First-principles data

r2SCAN+rVV10 gives HgZn3Te4 (Pmn21) a NN Zn–Te separation of 2.62 angstrom and a NN Hg–Te separation of 2.81 angstrom. r2SCAN+rVV10 gives Ge3P3Rb2 (C2/m, no. 12) a NN Ge–P separation of 2.32 angstrom, a NN Rb–Ge separation of 3.39 angstrom and a NN Rb–P separation of 3.42 angstrom. r2SCAN meta-GGA gives CdLi4Pt2Zn (P-4m2, no. 115) a nearest-neighbour spacing d(Li–Li) of 2.59 angstrom, a NN Li–Pt separation of 2.59 angstrom, a NN Pt–Zn separation of 2.59 angstrom and a NN Li–Cd separation of 2.76 angstrom. r2SCAN meta-GGA gives NbPd3In2 (P4/mmm) a NN Nb–Pd separation of 2.83 angstrom and a NN Pd–In separation of 2.84 angstrom. r2SCAN meta-GGA predicts that YMgAu4Zn2 (R-3m) has a NN Au–Zn separation of 2.70 angstrom, a NN Mg–Au separation of 2.70 angstrom and a NN Y–Au separation of 3.00 angstrom. r2SCAN meta-GGA predicts that Al3HfSc5 (P6_3/mcm, no. 193) has a NN Sc–Al separation of 2.80 angstrom, a nearest-neighbour spacing d(Hf–Hf) of 3.05 angstrom and a nearest-neighbour spacing d(Sc–Sc) of 3.05 angstrom. r2SCAN+rVV10 predicts that Mn2Se3 (P-3m1, no. 164) has a NN Mn–Se separation of 2.49 angstrom. r2SCAN meta-GGA gives CaPdSr3 (C2/m, no. 12) a NN Ca–Pd separation of 2.87 angstrom, a NN Sr–Pd separation of 2.99 angstrom and a nearest-neighbour spacing d(Sr–Sr) of 4.05 angstrom. r2SCAN+rVV10 gives C16H30N4O2S2 (P-1, no. 2) a NN H–N separation of 1.02 angstrom, a NN C–H separation of 1.09 angstrom, a NN C–O separation of 1.23 angstrom, a NN C–N separation of 1.34 angstrom and a NN C–S separation of 1.67 angstrom. r2SCAN+rVV10 predicts that SbSe5SnSr2 (Cmc2_1, no. 36) has a NN Sn–Se separation of 2.56 angstrom, a NN Sb–Se separation of 2.61 angstrom and a NN Sr–Se separation of 3.11 angstrom. r2SCAN+rVV10 predicts that C20H32CoN6O12 (P-1, no. 2) has a NN H–O separation of 0.98 angstrom, a NN H–C separation of 1.08 angstrom, a NN N–O separation of 1.25 angstrom, a NN C–O separation of 1.27 angstrom, a NN N–C separation of 1.32 angstrom and a NN Co–O separation of 2.03 angstrom. r2SCAN+rVV10 gives C14H12CoN4O5 (C2/m, no. 12) a NN O–H separation of 0.97 angstrom, a NN C–H separation of 1.08 angstrom, a nearest-neighbour spacing d(N–N) of 1.15 angstrom, a NN C–O separation of 1.25 angstrom, a NN C–N separation of 1.35 angstrom and a nearest-neighbour spacing d(C–C) of 1.37 angstrom.